Computed values

erbium iridium silicide (ErIrSi) (space group #62) by r2SCAN -> bulk modulus 162 GPa
Cu3AsO4 (space group P-43m) by r2SCAN (remark: has imaginary modes) -> most imaginary phonon frequency -122 cm-1
NbO (niobium monoxide) (space group #221), for T = 300 K by r2SCAN (remark: metallic, and in good metals electrons carry most of the heat; the lattice part leaves out scattering by electrons, so may be too high) -> electronic thermal conductivity by Wiedemann Franz at 300 K 40 W/(m K), lattice thermal conductivity 40 W/(m K), isotopically pure lattice thermal conductivity 41 W/(m K), lattice thermal conductivity in 100 nm grains 25 W/(m K), lattice thermal diffusivity 15 mm²/s, isochoric heat capacity 2.67 MJ/(m³ K), heat capacity weighted anharmonic linewidth percent of frequency 0.34
tantalum iridium antimonide (Ta4Ir5Sb5) (space group #82), for T = 300 K by r2SCAN -> cubic forces at classical thermal displacements percent of harmonic 12, four phonon percent of heat carrying phonons scattering 2, tunnelling percent of conductivity 1